Computed values

Task: estimate the DFT (PBEsol) result for Ir2Co8NiRu [C2] (remark: another spin order may be lower).
Answer: total magnetic moment per formula unit 11.83 μB

Task: estimate the DFT (r2SCAN) result for Ni2Fe3Si3 [P63/mcm].
Answer: net magnetic moment 0.00 μB/formula unit

Task: estimate the r2SCAN+rVV10 result for TiPt2Cu [P4/mmm] (remark: the magnetic order is undecided).
Answer: total spin moment 0.00 μB per formula unit

Task: estimate the DFT (r2SCAN) result for Ti4GeSi7 [P-1].
Answer: magnetic moment 0.00 μB/formula unit

Task: estimate the DFT (r2SCAN) result for Co4Ir [I4/m].
Answer: magnetic moment 8.63 μB per formula unit

Q: What does optB88-vdW give for MoCuO4 [Cmcm] (remark: other calculations of this phase find no net moment)?
A: The magnetic moment is 1.00 μB per formula unit.

Q: What does DFT (r2SCAN) give for Al3Ni2Y [P6/mmm]?
A: The magnetic moment per formula unit is 0.00 μB.

Task: estimate the DFT (r2SCAN) result for Ag2BaSiS4 [I-42m].
Answer: magnetic moment 0.00 μB per formula unit

Task: estimate the DFT (PBEsol) result for Ca2MgB2N4 [I-42d].
Answer: net moment 0.00 μB/formula unit

Task: estimate the HSEsol result for MgZn15Be16Te32 [I-4m2].
Answer: magnetic moment 0.00 μB per formula unit

Q: What does DFT (r2SCAN) give for Ir2MnTe6 [C2/m]?
A: The M_tot is 3.04 μB per formula unit.

Q: What does DFT (r2SCAN) give for Ru3FeMg6 [R32]?
A: The total magnetic moment is 0.00 μB/formula unit.